r²SCAN gives InHfF5 (P21/c) a mean Bader basin volume (In) of 28.9 Å³, a mean Bader basin volume (Hf) of 9.2 Å³ and a mean Bader basin volume (F) of 13.3 Å³.
r²SCAN gives the (11-1) surface of Mg2PdF8 (C2/m) (outermost layer F, subsurface F) an outer atoms move out from slab middle (F) of 0.19 Å.
r²SCAN gives Pr3Tl (Pm-3m) a net moment without 4f moments of 1.11 μB per formula unit, a magnetisation without 4f moments of 0.10 T and a spin polarisation at Fermi level percent without 4f moments of 1.
r2SCAN+rVV10 with HSE06 band edges gives selenium on the chlorine site (SeCl) in AgBi2Se3Cl (P21/m) (at the chemical potential limit most favorable to the defect) a formation energy with Fermi level at valence band top (charge 0) of 0.79 eV and a formation energy with Fermi level at valence band top (charge -1) of 0.79 eV.
r²SCAN predicts that Sr4AgAu3 (Pmm2) has an absorption of a small sphere in water (400 to 700 nm) of 38 μm²/μm³ and an absorption of a small sphere in water (700 to 1350 nm) of 8.3 μm²/μm³.
r2SCAN+rVV10 with HSE06 band edges predicts that O on P's site in In7GaP8 (F-43m) (site 16e at 0.88 0.88 0.88) has an emission width at 300 K (hole capture at charge 0) of 0.20 eV.
GGA-PBEsol predicts that CaZn2O3 (P3m1) has a lowest optical phonon at the zone centre (negative if imaginary) of 53.69 cm⁻¹.
r²SCAN gives Y 3d core electrons in Y2Ru2O7 (Fd-3m) (reference: yttrium, in space group 194) a binding energy from the valence band top of 156.73 eV, a binding energy shift of 0.93 eV, an initial state part of the shift of -1.10 eV and a screening part of the shift of 2.03 eV.
r²SCAN gives MgMnSn (P4/nmm) a states at Fermi level with spin-orbit coupling of 0.34 per eV per atom.
GGA-PBEsol gives CaB4O7 (Cmcm) a lowest optical phonon at the zone centre (negative if imaginary) of 192.4 cm⁻¹, a mean electronic relative permittivity of 3.165 and a long-wavelength refractive index (mean over directions) of 1.779.
r2SCAN+rVV10 predicts that tetragonal MnIr(112) on a B2 PrHg(110) substrate has a work of separation of 3.45 J/m², a shortest distance across of 2.70 Å and a contact potential of 0.913 eV.
r2SCAN+rVV10 shifted to the HSE06 gap predicts that C9H13ClN2O5 (P-1) has an onset of direct absorption at 1 per μm of 4.12 eV, a calculated onset above band gap of 0.06 eV, an onset of direct absorption at 10 per μm of 4.29 eV, a direct absorption at 589 nm of 0.00 per μm and an efficiency of an ideal solar cell 0.5 μm thick by direct absorption of 0.0 %.
r2SCAN+SOC predicts that Ni8Pd (I4/mmm) has a magnetic anisotropy constant of 0.099 MJ/m³, a magnetic hardness parameter of 0.49, a bound on the energy product of 104 kJ/m³ and a spin magnetisation of 0.72 T.
r²SCAN gives Er(HSO4)3-II an electron density of states mass of 1.5 m_e, an effective density of conduction states at 300 K of 4.6e+19 per cm³, a distance to the next conduction band of 0.00 eV, a hole mass of 30 m_e, a hole density of states mass of 15 m_e and an effective density of valence states at 300 K of 1.5e+21 per cm³.
r²SCAN gives La2YThN4 (P2/c) a shear modulus of 84 GPa and a Young's modulus of 213 GPa.
r²SCAN predicts that ErPdSn (P-62m) has a colour CIELAB (L*) of 75, a colour CIELAB (a*) of 5, a colour CIELAB (b*) of 6 and a colour CIELAB (C*) of 8.